DFT results

NaAg₂NbTe₄ (space group I4̄2m); DFT (PBE); unit cell volume: 566.1 Å³; number of atoms in the cell: 16; volume per atom: 35.38 Å³
CBrN (space group R3m); SevenNet-0+D3(BJ) (machine-learned potential); volume of the conventional unit cell (hexagonal axes, 9 atoms): 196.7 Å³
ZnBiCl (space group Cmcm); HSE06+D3(BJ); cell volume (Z = 4): 327.0 Å³
Ga₃AlN₄ (space group P3m1); r2SCAN+D3(BJ); volume of the conventional unit cell: 90.36 Å³; number of formula units Z: 1; volume per atom: 11.30 Å³
AgIn4AlSe8 (space group P-42m); MS2; cell volume V (14 atoms): 395.3 Å³; volume per atom: 28.23 Å³
Y3Fe6Al2 (space group Im-3m); DFT (PBE); unit cell volume (Z = 4): 732.2 Å³
Cu₅NiSn₂ (space group R3m); DFT (PBEsol); volume of the unit cell (hexagonal axes): 325.5 Å³; number of atoms in the cell: 24
YCu₂Al₂ (space group Fmmm); PET-OMAD-S (machine-learned potential); volume of the unit cell (Z = 4): 341.0 Å³; volume per atom: 17.05 Å³
RbNa5As2 (space group P3m1); DFT (r2SCAN); cell volume (8 atoms): 227.8 Å³; volume per atom: 28.48 Å³
CdZn4S4Te (space group R3m); hybrid DFT (HSE06); cell volume (hexagonal axes): 683.0 Å³; number of atoms in the cell: 30
KZn4As3 (space group R-3m); r2SCAN+rVV10; unit cell volume (hexagonal axes): 514.1 Å³; number of formula units Z: 3; volume per atom: 21.42 Å³
IrSi (space group Pm3̄m); DFT (r2SCAN); unit cell volume: 26.56 Å³; number of formula units Z: 1
Mg5S4Te (space group I4/m); DFT (PBEsol); volume of the conventional unit cell (20 atoms): 381.5 Å³
CaLa₃InSnGe₄ (space group Pm); DFT (PBEsol); cell volume (Z = 1): 250.5 Å³; volume per atom: 25.05 Å³
KNaTa₂S₆ (space group P4/mmm); DFT (PBEsol); unit cell volume: 220.5 Å³; number of formula units Z: 1
PbGe₃Te₄ (space group Pm3̄m); DFT (PBEsol); volume of the conventional unit cell (8 atoms): 222.3 Å³; volume per atom: 27.78 Å³
Tl₄P₂O₇ (space group P3̄m1); r2SCAN+rVV10; unit cell volume: 211.1 Å³; number of formula units Z: 1
TiVCN (space group R3m); DFT (PBE); unit cell volume (hexagonal axes): 112.2 Å³; number of formula units Z: 3
K2LuIrO6 (space group Fm-3m); DFT (r2SCAN); cell volume V (Z = 4): 540.4 Å³
AgBiS (space group P1); PET-OMAD-S (machine-learned potential); cell volume: 149.1 Å³; number of formula units Z: 2
TaTi₂NbO₈ (space group Pmmm); PET-OMat-S (machine-learned potential); unit-cell volume: 137.8 Å³; number of formula units Z: 1
Al3GaP3Sb (space group Amm2); vdW-DF3-opt1; cell volume V: 358.7 Å³; number of atoms in the cell: 16
ordered Hf₀.₂₅Ti₀.₇₅O₂ (space group Cmmm); CHGNet 0.3.0 (machine-learned potential); cell volume: 268.1 Å³; number of atoms in the cell: 24
hexagonal YbMnO₃ (space group P6₃cm); r2SCAN+U; volume of the unit cell (30 atoms): 361.2 Å³
La7Pt2In2 (space group Imm2); DFT (r2SCAN); unit-cell volume: 712.1 Å³; number of atoms in the cell: 22
InAl₂P₂As (space group P3m1); DFT (r2SCAN); volume of the unit cell: 137.9 Å³; number of formula units Z: 1
Lu₂AlSi₂ (space group Immm); DFT (r2SCAN); conventional cell volume: 188.7 Å³; number of formula units Z: 2
CN (space group Pnnm); DFT (r2SCAN); unit cell volume: 49.20 Å³; number of formula units Z: 4
Th5GeS4 (space group Immm); DFT (r2SCAN); volume of the unit cell (20 atoms): 488.8 Å³
Cs3LiPu2Br9 (space group P-3m1); r2SCAN+rVV10; unit-cell volume (Z = 1): 541.2 Å³
BiReO₅ (space group P1̄); r2SCAN+rVV10; cell volume V: 465.1 Å³; number of formula units Z: 4
Mg₂Zr₆Co₃Ru₅ (space group Pm); DFT (PBEsol); volume of the conventional unit cell (Z = 1): 253.3 Å³